DFT results

Within r2SCAN, CaLa2Cu3 (P4/mmm, tetragonal) is found to have a DOS within ~0.2 eV of EF of 0.759 states/eV per atom.

La5ZnSn2 (I4/mcm) was studied in r2SCAN, where its Fermi-level DOS projected onto La 5d orbitals (per eV per La atom) equals 0.99, its Fermi-level DOS projected onto La 4f orbitals (per eV per La atom) equals 0.11, its Fermi-level DOS projected onto Zn 3d orbitals (per eV per Zn atom) equals 0.015, its Fermi-level DOS projected onto Sn 5s orbitals (per eV per Sn atom) equals 0.019 and its Fermi-level DOS projected onto Sn 5p orbitals (per eV per Sn atom) equals 0.16.

CaPd2P2 (P4/mmm) was studied in r2SCAN, where its average volume per atom equals 17 Å³ per atom.

Within r2SCAN, Mg4Zr3 (I4/mmm, tetragonal) is found to have an electron population outside the atomic regions per formula unit of 0.10.

Ba7Bi4O (C2/m) was studied in r2SCAN+rVV10, where its shear modulus μ equals 11.1 GPa, its Young's modulus of elasticity equals 28.8 GPa, its Poisson ratio equals 0.29, its volumetric mass density equals 5.74 g/cm³, its bulk modulus equals 22.7 GPa and its elastic anisotropy index Aᵁ equals 0.82.

Within HSE06+BSE, SrCu2O2 (I4_1/amd, tetragonal) is found to have an Eb^exc of the direct-exciton ground state of 0.355 eV and a refractive index at 589 nm including excitonic effects of 2.556.

The Be 1s core level of BeGeAs2 (I-42d) (reference: beryllium, in space group 194) was studied in r2SCAN, where its binding energy below the valence band edge equals 111.61 eV, its XPS chemical shift equals -0.19 eV, its initial-state shift equals -0.18 eV and its final-state part of the XPS binding energy shift equals -0.01 eV.

Within r2SCAN, Ni6PtSb (Fm-3m, cubic) is found to have a Fermi-level DOS projected onto Ni 3d orbitals (per eV per Ni atom) of 0.81, a Fermi-level DOS projected onto Pt 5d orbitals (per eV per Pt atom) of 0.62, a Fermi-level DOS projected onto Sb 5s orbitals (per eV per Sb atom) of 0.077 and a Fermi-level DOS projected onto Sb 5p orbitals (per eV per Sb atom) of 0.22.

Within r2SCAN+U+rVV10, CsKCoI4 (P2_1/m, monoclinic) is found to have a formation energy relative to the convex hull of 0.0 meV/atom, a volumetric mass density of 4.15 g/cm³ and a formation enthalpy with spin-orbit coupling of -1.129 eV/atom.

Within r2SCAN with HSE06 band edges, a S_{i} center in Na2Cu4S3 (C2/m, monoclinic) (at the allowed chemical potentials that minimize its formation energy) (remark: further charges may be stable) is found to have an E_form at the VBM (q = 0) of 1.83 eV.

Within PBEsol, Sr5Ca2(010) (C2/m, monoclinic) (8.7 Å slab) is found to have a DOS within ~0.2 eV of EF of 1.255 states/eV per atom.

Within r2SCAN+rVV10 with HSE06 band edges, Mo0.25W0.75S2 on In2Se3-oct (remark: this method failed a lab check: barrier for holes) is found to have a valence band discontinuity ΔEv (positive if higher in In2Se3-oct) of -0.807 eV.

Within r2SCAN+rVV10, Na2Sn3Br8 (C2/m, monoclinic) is found to have a shortest Sn–Br distance of 2.86 Å and a shortest Na–Br distance of 2.88 Å.

Within r2SCAN, NASICON-type AgHf2(PO4)3 is found to have a misfit strain for the best symmetry-preserving match to Si(111) of 12.8 %, a minimum coincidence cell area A_min on Si(111) (misfit ≤ 2%) of 205 Å², an in-plane strain for the best simple symmetry-conserving match to the silicon (111) substrate of 12.8 % and an epitaxial strain on Si(111) (best simple match) of 12.8 %.

Within r2SCAN, Nb2NiRuSn2 (I-42d, tetragonal) is found to have a maximum TSM electromechanical coupling k² of 5.6 %, a largest thin-film piezoelectric coefficient e31,f of 1.41 C/m2 and an energy harvesting figure of merit in the optimum orientation of 6.2 GPa.

Within r2SCAN+U, CsLiNpBr5 (C2/c, monoclinic) is found to have a net spin moment of 0.0 μB per atom.